Q: What does r2SCAN+rVV10 give for RhS2Br12 [R-3m]?
A: The principal component of the electric field gradient at the rhodium site is 6.80 ×10²¹ V/m², the asymmetry parameter of the electric field gradient at Rh is 0.00, the principal component of the electric field gradient at the sulfur site is -10.1 ×10²¹ V/m², the asymmetry parameter of the electric field gradient at S is 0.00, the S NQCC (absolute value) is 16.9 MHz and the highest-frequency S NQR line is 8.44 MHz.

Task: estimate the r2SCAN+rVV10 result for CsPPdS4 [I4/mcm].
Answer: principal component of the electric field gradient at the sulfur site 15.2 ×10²¹ V/m², asymmetry parameter of the electric field gradient at S 0.94, S NQCC (absolute value) 25.5 MHz and highest-frequency S NQR line 14.5 MHz

Q: What does r2SCAN+U+rVV10 give for ordered TiI1.5Cl0.5 [Pmn21]?
A: The principal component of the electric field gradient at the chlorine site is -3.25 ×10²¹ V/m², the asymmetry parameter of the electric field gradient at Cl is 0.48, the Cl NQCC (absolute value) is 6.42 MHz and the highest-frequency Cl NQR line is 3.33 MHz.

Q: What does DFT (r2SCAN) give for B2Rh5SiY2 [P4/mbm]?
A: The principal component of the electric field gradient at the yttrium site is -7.83 ×10²¹ V/m², the asymmetry parameter of the electric field gradient at Y is 1, the principal component of the electric field gradient at the silicon site is 2.75 ×10²¹ V/m², the asymmetry parameter of the electric field gradient at Si is 0.00, the principal component of the electric field gradient at the boron site is -0.37 ×10²¹ V/m² and the asymmetry parameter of the electric field gradient at B is 0.05.